DFT results

## K2UO4 (Cmmm)
DFT (r2SCAN) results
unit cell volume (14 atoms): 298.9 Å³

## Co1 Ir1 Ru1 Ti1 (F-43m)
MACE-MPA-0 (machine-learned potential) results
unit cell volume: 223.5 Å³
number of atoms in the cell: 16
volume per atom: 13.97 Å³

## As1 Cu1 Ge1 Se1 (Pca2_1)
r2SCANh results
unit cell volume: 346.2 Å³
number of formula units Z: 4

## Pd8 Zr1 (I4/mmm)
PET-OMat-S (machine-learned potential) results
unit cell volume (Z = 2): 284.0 Å³
volume per atom: 15.78 Å³

## Al1 As3 Ga1 In1 (Cm)
PBE+D3 results
unit cell volume (12 atoms): 301.0 Å³

## Cs2 F6 Ge1 (Fm-3m)
PBE0 results
unit cell volume (Z = 4): 758.9 Å³
volume per atom: 21.08 Å³

## Ag4 Al5 Cu1 (P-6m2)
EAM (force field) results
remark: doubtful: it relaxed to a cell whose proportions differ from the given one's by over 8%
unit cell volume (10 atoms): 163.5 Å³
volume per atom: 16.35 Å³

## B2 H1 O2 (Fdd2)
DFT (PBE) results
unit cell volume (Z = 16): 2339 Å³
volume per atom: 29.24 Å³

## O32 Ru1 Ti7 V16 (I-42m)
r2SCAN+U results
unit cell volume (112 atoms): 1241 Å³

## fluorite-type CuAl2
DFT (r2SCAN) results
unit cell volume (Z = 4): 188.6 Å³

## Ta (Pm-3n)
DFT (r2SCAN) results
unit cell volume (8 atoms): 148.6 Å³

## Fr1 H1 (Pm-3m)
r2SCAN+rVV10 results
unit cell volume: 58.58 Å³
number of formula units Z: 1